First-principles data

When a silicon-for-zinc substitution paired with a tin-for-zinc substitution in B4 ZnO is calculated with HSE06 hybrid DFT (remark: Si_Zn–Sn_Zn(+4) may not be converged; shallow levels aren't counted), the highest stable q is 4 e. When C7H7IO3 (P21/c) is calculated with r2SCAN+rVV10, the formation energy from the elements is -0.31 eV per atom. We ran r2SCAN+U+rVV10 on Mn2CuKBr8 (P-3) and found that its site-resolved magnetic moment (Cu) is -0.59 Bohr magnetons and its site-resolved magnetic moment (Mn) is 4.29 Bohr magnetons. When TaSr3LiO6 (R-3c) is calculated with HSE06 hybrid DFT, the calculated E_gap is 5.40 eV. We ran r2SCAN+rVV10 on Sn(100)/orthorhombic perovskite-structured NaTaO3(010) and found that its vertical distance across the interface is 2.45 Å. When electrons in Mo3Y2O12 (Pba2) is calculated with r2SCAN with spin–orbit coupling, the Seebeck coefficient S at T = 300 K and doping concentration 1e+18 cm⁻³ is -598 uV/K, the Seebeck coefficient S at T = 300 K and doping concentration 1e+19 cm⁻³ is -400 uV/K, the Seebeck coefficient S at T = 300 K and doping concentration 1e+20 cm⁻³ is -208 uV/K and the Seebeck coefficient S at T = 300 K and doping concentration 1e+21 cm⁻³ is -52 uV/K. We ran r2SCAN+U+rVV10 shifted to the HSE06 gap on TiNa2KCl6 (P1) and found that its calculated offset of the absorption onset above the band gap is 0.12 eV, its absorption threshold for vertical transitions at α = 10 μm⁻¹ is 4.85 eV, its direct absorption coefficient at 589 nm is 0.00 per μm and its ideal PCE at 0.5 μm absorber thickness (direct transitions only) is 1.5 %. When MgS2 (R-3m) is calculated with r2SCAN meta-GGA, the max. Γ phonon freq. (computed cell) is 522.3 cm^-1. When a nitrogen-for-oxygen substitution in ordered Hf0.75Zr0.25O2 (P-1) (Wyck. 2i, x/a = 0.05, y/b = 0.48, z/c = 0.62) is calculated with r2SCAN with HSE06 band edges (remark: further charges may be stable), the (-1/0) defect level above the top of the valence band is 1.49 eV and the (-1/0) defect level below the bottom of the conduction band is 4.02 eV. We ran r2SCAN meta-GGA on PtNiZr2 (P2_1/m) and found that its interband imaginary permittivity ε″ at 3 eV is 15 and its interband imaginary permittivity ε″ at 5 eV is 11. We ran r2SCAN meta-GGA on Mn2TbGe2 (I4/mmm) and found that its G-modulus is 53 GPa and its Young's modulus (Y) is 132 GPa. When BaP15 (P-1) is calculated with r2SCAN+rVV10, the average QTAIM atomic volume of Ba is 27.9 Å³ and the average QTAIM atomic volume of P is 21.8 Å³.